First-principles data

[r2SCAN] AlYBa2O5 (P21/c): elastic constant C46 = 0.5 GPa
[r2SCAN+rVV10] Zr3O(10-11)/LaScO3(100) (remark: this method failed a lab check: work of separation): work of separation per unit area = 1.93 J/m²
[r2SCAN+U] Ti2MgO4 (I41/a): vibrational free energy at 50 K = 71 meV per atom, vibrational free energy at 100 K = 70 meV per atom, vibrational free energy at 200 K = 65 meV per atom, vibrational free energy at 298 K = 52 meV per atom, vibrational free energy at 600 K = -22 meV per atom, vibrational free energy at 1000 K = -175 meV per atom
[r2SCAN + spin-orbit coupling] CaZrN2 (R-3m), electrons (remark: The undoped crystal's own electrons and holes change the coefficient by 10 μV/K or more up to 10¹⁸ per cm³ at 900 K, and the second set's often at heavier doping and lower temperature too. Those values hang on the gap, and on giving electrons and holes the same relaxation time. r2SCAN usually makes a gap too narrow. HSE06 gives these bands a gap of 1.38 eV): S at carrier concentration 1e+18 cm⁻³ and T = 900 K = -463 μV K⁻¹, S at carrier concentration 1e+19 cm⁻³ and T = 900 K = -418 μV K⁻¹, S at carrier concentration 1e+20 cm⁻³ and T = 900 K = -230 μV K⁻¹, S at carrier concentration 1e+21 cm⁻³ and T = 900 K = -81 μV K⁻¹
[r2SCAN+rVV10] KNbOI4 (C2): ΔE_hull = 11 meV per atom, cohesive energy = 3.67 eV per atom, calculated density = 4.74 g/cm3, E_form (SOC) = -1.326 eV per atom
[r2SCAN+D4] PNO (I212121), -1.6% strain applied along the [100] axis: total (electronic + ionic) dielectric constant = 6
[r2SCAN] Li4PbO4 (Cmcm), (111) surface, ending in O over 3 Li: position of filled surface states above the valence band edge = 0.25 eV, directionally averaged tensile surface stress = -0.5 N/m
[r2SCAN] Sn4Ni15Ti (P4/mmm): real part of the relative permittivity at 633 nm = -12, ε_2 at 633 nm = 23
[r2SCAN+rVV10] Mo(110)/CaMg2As2(10-11): closest atomic contact across the interface = 2.53 Å, interfacial dipole shift = 2.10 eV
[r2SCAN] ScSrSi4N7 (P63mc), temperature: 300 K: a-axis lattice thermal conductivity = 11 W m-1 K-1, lattice contribution to the b-axis thermal conductivity = 11 W m-1 K-1, κ_L,c = 13 W m-1 K-1
[r2SCAN] K2ScCrS4 (P2/m): spacing between the uppermost valence band and the next one of like spin = 0.00 eV
[r2SCAN+rVV10] UBa2LiTe5 (Cmc21): V_zz at the Li nucleus = 0.109 ×10²¹ V/m², quadrupole asymmetry parameter for lithium = 0.57, abs(C_Q) for Li = 0.105 MHz, highest zero-field quadrupole resonance frequency of the Li nuclei = 0.055 MHz
[r2SCAN] CuZnAs2O7 (P21/c): hole effective mass perpendicular to the bc plane = 27 m_e, b-axis hole effective mass = 40 m_e, m_h* along c = 44 m_e
[r2SCAN] Ga2Au3Y2 (C2/m): CIE 1976 lightness = 80, colour parameter a* = -1, CIELAB b* = 3, CIE 1976 a,b chroma = 4
[r2SCAN] ZnCa3 (Pnma): formation energy from the elements = -0.1 eV per atom
[r2SCAN] SrMg4In (Pmma): real part of the relative permittivity at 633 nm = -19, ε_2 at 633 nm = 31
[r2SCAN] BiCaBa2O5 (Cmc21): bare intraband plasma frequency ħω_p = 1.62 eV, minimum unscreened ħω_p over polarizations = 0.37 eV, energy of the lowest-lying plasmon = 1.17 eV, interband absorption onset energy = 1.15 eV, width of the transparency window above the plasmon = 0.00 eV, solar absorptance of an opaque sample = 83 %
[r2SCAN] InSc4GeC2 (P-6m2): atomic volume = 18 A^3/atom
[r2SCAN+U] Sr6YFeB6O18 (R-3), temperature: 300 K: phonon frequency at 50% of cumulative κ_lat (grain size 100 nm) = 57 cm⁻¹, phonon frequency at 90% of cumulative κ_lat (grain size 100 nm) = 179 cm⁻¹
[r2SCAN] AlFe2Y2 (P4/mbm): number of electrons in occupied 4d states per Y atom = 2.2, occupied Y 4d band centre relative to E_F = -1.95 eV, number of electrons in occupied 3d states per Fe atom = 6.8, occupied Fe 3d band centre relative to E_F = -2.39 eV, number of electrons in occupied 3p states per Al atom = 2.5, occupied Al 3p band centre relative to E_F = -2.20 eV
[r2SCAN+rVV10] Cu2TeI5Br (P1): formation energy from the elements = -0.4 eV per atom
[r2SCAN+U] MnBaO3 (P63cm), temperature: 600 K: a-axis lattice thermal conductivity = 1.3 W m-1 K-1, lattice contribution to the b-axis thermal conductivity = 1.3 W m-1 K-1, κ_L,c = 16 W m-1 K-1
[r2SCAN+rVV10] Bi6NiY5La2SrS2 (P63mc): magnetic moment = 0.0 μ_B/atom
[r2SCAN] ScGa2Sn (P4/mmm), 119Sn Mössbauer spectrum: Sn isomer shift δ (vs. CaSnO3 or SnO2) = 2.09 mm/s, quadrupolar splitting for Sn = -1.20 mm/s, V_zz at the Sn nucleus = 14.5 ×10²¹ V/m², quadrupole asymmetry parameter for tin = 0.00
[rVV10] C5H6O2 (P21/c), under 3 GPa: frequency of the lowest Γ-point optical mode (negative values denote imaginary frequencies) = 58.47 cm⁻¹
[r2SCAN] ordered PdSe0.5S0.5 (P-4m2): Pugh ratio (K/G) = 5.82, longitudinal sound velocity = 4.29 km s⁻¹, v_t = 1.60 km s⁻¹, Debye-averaged speed of sound = 1.82 km s⁻¹, Debye temperature = 199 K, κ_L,min = 0.56 W m-1 K-1
[r2SCAN+rVV10 with HSE06 band edges] SrBi2Ta2O9(110) deposited on WS2(0001): valence band lineup (SrBi2Ta2O9 measured from WS2) = -1.68 eV, conduction band lineup (SrBi2Ta2O9 measured from WS2) = 0.55 eV
[r2SCAN+rVV10] Zn(10-10)/CuSbS2(001) (remark: this method failed a lab check: work of separation): work of separation per unit area = 0.820 J/m²
[r2SCAN+rVV10] C11H11F3N2O3S (P-1): electron effective mass along a direction 12° from [1−10] = 6.8 m_e, effective electron mass at 26° to the a* axis = 10 m_e
[r2SCAN+U] CuMgMn4O8 (P1): hydrostatic pressure coefficient of the energy gap = 0.1 meV/GPa, calculated volume deformation potential of the band gap a_V = -0.01 eV, calculated V(∂E_g^dir/∂V) = 0.75 eV, log-log slope of magnetic moment versus volume = 0.28, modulus of hydrostatic compression = 156 GPa
[r2SCAN] Zr6MnTe2 (P-62m), (11-20) surface, ending in Zr over 2 Zr: work function = 3.2 eV
[HSE06] SnPb3SeTe3 (P4/mmm): frequency of the lowest Γ-point optical mode (negative values denote imaginary frequencies) = -51.74 cm⁻¹